crystal & space group & method & result \\
\hline
NbLa3S5 & C2/m, #12 & r²SCAN+rVV10 & unit-cell volume (Z = 4) 857.5 Å³; volume per atom 23.82 Å³ \\
AuPt3 & Pm-3m, #221 & EAM (force field) & unit-cell volume 62.02 Å³; number of atoms in the cell 4 \\
AuCr3 & Pm-3n, #223 & PBEsol & unit cell volume (Z = 2) 101.1 Å³; volume per atom 12.64 Å³ \\
ordered Zr0.5Hf0.5O2 & P21/c, #14 & PBEsol & cell volume V (12 atoms) 151.1 Å³; volume per atom 12.59 Å³ \\
PbSrS2O8 & P-3m1, #164 & PBEsol & volume of the unit cell (Z = 1) 191.4 Å³ \\
GaCdSbTe & R3m, #160 & r2SCAN & unit-cell volume (hexagonal axes, 12 atoms) 382.4 Å³ \\
BaZnO2 & P3121 & B3LYP & cell volume 209.0 Å³; number of atoms in the cell 12; volume per atom 17.42 Å³ \\
PbLi2RbF5 & P4/mmm, #123 & r2SCAN & unit-cell volume (Z = 1) 124.8 Å³ \\